Ag2Sc2S3Se (C2) (+2% biaxial strain in the (001) plane) was studied in r2SCAN, where its first-shell Se bond distance (max.) equals 2.695 Å and its lattice strain perpendicular to the (001) planes equals -3.111 %.